r2SCAN run on K3NdDy2O6 (space group C2/m, No. 12) finished: volume of the unit cell (24 atoms) = 397.7 Å³, volume per atom = 16.57 Å³
PBE+D3 run on nitratine (sodium nitrate) (space group R-3c, No. 167) finished: volume of the conventional unit cell (hexagonal axes, Z = 6) = 383.8 Å³
AM05 run on Rb2MnF4 (space group I4/mmm) (remark: not the ground state) finished: volume of the conventional unit cell = 250.9 Å³, number of formula units Z = 2
PBEsol run on EuNi4Sb2 (space group R-3m) finished: volume of the unit cell (hexagonal axes, Z = 3) = 353.6 Å³, volume per atom = 16.84 Å³
PBE run on B2 YAu (space group Pm-3m, No. 221) finished: unit cell volume (Z = 1) = 46.75 Å³
r2SCAN+D3(BJ)+SOC run on NbVN2 (space group Pmc21, No. 26) finished: unit cell volume = 76.86 Å³, number of atoms in the cell = 8
r2SCAN run on La15Rh5Cd2 (space group R3m, No. 160) finished: unit cell volume (hexagonal axes) = 3960 Å³, number of formula units Z = 6
PBEsol run on CoPd3Zn4 (space group P4/mmm, No. 123) finished: cell volume V (8 atoms) = 104.8 Å³
r2SCAN+rVV10 run on HoBr2Cl (space group C2/m) finished: volume of the unit cell (16 atoms) = 524.2 Å³
PBEsol run on KAuCdS2 (space group P2/c, No. 13) finished: unit-cell volume = 252.9 Å³, number of atoms in the cell = 10
r2SCAN run on SnIn2 (space group Fm-3m, No. 225) finished: cell volume V (12 atoms) = 368.1 Å³
r2SCAN run on titanium aluminide (TiAl) (space group Pmma, No. 51) finished: conventional cell volume (Z = 2) = 64.06 Å³
r2SCAN run on ordered Hf2Se0.5S0.5 (space group P-6m2, No. 187) finished: cell volume V = 120.7 Å³, number of atoms in the cell = 6
PBE run on Ca2TiCrO6 (space group P4/mmm, No. 123) finished: unit cell volume (10 atoms) = 112.8 Å³
r2SCAN+rVV10 run on thallium bromide (TlBr) (space group F-43m, No. 216) finished: volume of the conventional unit cell (Z = 4) = 397.0 Å³
r2SCAN+rVV10 run on YHfSb (space group P4/nmm, No. 129) finished: cell volume V = 148.4 Å³, number of atoms in the cell = 6
MACE-MPA-0 (machine-learned potential) run on KAs2 (space group C2/m, No. 12) finished: conventional cell volume = 350.8 Å³, number of formula units Z = 4
HSE06+D3 run on Lu2Po2S (space group R-3m, No. 166) finished: unit cell volume (hexagonal axes, 15 atoms) = 421.1 Å³
r2SCAN+rVV10 run on TlCuCd2S4 (space group Pmn21, No. 31) finished: unit cell volume (Z = 2) = 375.0 Å³
MACE-MPA-0 (machine-learned potential) run on RuAgCu2 (space group I-4m2, No. 119) finished: volume of the unit cell (8 atoms) = 112.5 Å³
rev-vdW-DF2 run on GeSb2Te4 (space group R3m) finished: conventional cell volume (hexagonal axes, Z = 3) = 654.8 Å³, volume per atom = 31.18 Å³
r2SCAN run on cesium sodium lanthanum bromide (Cs2NaLaBr6) (space group I4/m, No. 87) finished: cell volume V = 773.8 Å³, number of formula units Z = 2, volume per atom = 38.69 Å³
PBEsol run on CaMn2O5 (space group Pmmn, No. 59) (remark: not the ground state) finished: volume of the unit cell (16 atoms) = 168.2 Å³
r2SCAN+rVV10 run on BiCu(CO3)2 (space group Pbcn, No. 60) finished: unit-cell volume (Z = 4) = 459.6 Å³
r2SCAN run on BaB6O10 (space group P21, No. 4) finished: unit cell volume = 287.0 Å³, number of atoms in the cell = 34
r2SCAN run on Ta2V3Pt (space group P63/mmc, No. 194) finished: conventional cell volume (Z = 2) = 181.7 Å³, volume per atom = 15.14 Å³
HSE06 run on AgIr2Cu21 (space group P2/m, No. 10) finished: unit-cell volume = 298.7 Å³, number of formula units Z = 1, volume per atom = 12.45 Å³
r2SCAN+rVV10 run on NaCdSbS3 (space group C2/c) finished: conventional cell volume (48 atoms) = 1092 Å³
LDA run on L12 Ni3Ge (space group Pm-3m, No. 221) finished: unit cell volume (4 atoms) = 42.59 Å³
PET-MAD-S 1.6 (machine-learned potential) run on Rb2SnF2Cl4 (space group C2/m, No. 12) finished: unit cell volume (18 atoms) = 478.7 Å³, volume per atom = 26.59 Å³
r2SCAN run on CaIr3 (space group Pm-3m, No. 221) finished: cell volume V (4 atoms) = 63.72 Å³
r2SCAN run on Ir2MnSn (space group Pmmm) finished: cell volume V = 61.72 Å³, number of formula units Z = 1, volume per atom = 15.43 Å³